DFT results

## Cs2SiCl2F4 in I4/mmm
PBEsol results
unit cell volume: 404.4 Å³
number of atoms in the cell: 18

## tetragonal Mo1 Ta1 in P4/nmm
r²SCAN results
unit cell volume: 66.82 Å³
number of formula units Z: 2

## rock-salt ScP in Fm-3m
MACE-MPA-0 (machine-learned potential) results
volume of the conventional unit cell (Z = 4): 150.0 Å³
volume per atom: 18.74 Å³

## tetragonal ordered Mg0.8Cd0.2Se in I-4
r²SCAN results
unit cell volume: 535.2 Å³
number of atoms in the cell: 20